{"formula": "Ba8InSn2", "sg": "Immm", "case": "recoil-free γ-ray resonance absorption by tin-119", "xc": "r2SCAN", "tin quadrupole splitting Δ [mm/s]": -0.69, "Sn-site V_zz [×10²¹ V/m²]": 7.95, "EFG asymmetry parameter η at the Sn site": 0.51}